DFT results

formula; symmetry; theory; result
CrNi14Cu; P4/mmm; r2SCAN; volume 10.7 Å³/atom
Al2N2O3SiSr; P2_12_12_1; r2SCAN; "field gradient Vzz (Sr) 4.61 ×10²¹ V/m²; field gradient's asymmetry (Sr) 0.69; quadrupole coupling size (Sr) 34.0 MHz; highest NQR line (Sr) 5.44 MHz; field gradient Vzz (Si) 1.87 ×10²¹ V/m²; field gradient's asymmetry (Si) 0.17"